Calculated properties

| compound | space group | case | method | remark | result |
|---|---|---|---|---|---|
| In6PdBa | P4/mmm | - | r²SCAN | - | hyperbolic bandwidth 0.00 eV; avg. Im ε_inter for λ from 800 to 2500 nm 29 |
| Cs3Zn2PaO6 | P-3m1 | - | r²SCAN | - | average Cs Bader charge 0.83 e; average Zn Bader charge 1.18 e; average Pa Bader charge 2.95 e; average O Bader charge -1.30 e |
| TaAu3Se4 | P-43m | (100) slab | r²SCAN+rVV10 | - | surface energy per unit area 0.43 J/m^2 |
| CH7Ga3O | P-1 | -1.2% biaxial strain parallel to (010) | HSE06+BSE | - | binding energy of the first direct exciton 1.164 eV; energy of the first bright exciton 2.532 eV |
| SnHfS3 | Pnma | tin-site indium, optimal growth conditions for forming the defect | r²SCAN+rVV10 with HSE06 band edges | - | formation energy at the VBM for charge state +1 0.40 eV; formation energy at the VBM for charge state 0 0.87 eV; formation energy at the VBM for charge state -1 1.63 eV |
| MoWS2Se2 | Pmn21 | tungsten-site scandium, site fraction 1/4 | mBEEF | doubtful: it includes the strain energy of another functional's geometry | substitution energy E_sub -0.13 eV |
| PaFrF6 | R-3 | - | HSE | - | calculated energy band gap 6.63 eV |
| ZrLa2CaO6 | R-3 | (11-20) slab, 6.0 Å thick layer | LDA | - | calculated energy band gap 3.27 eV |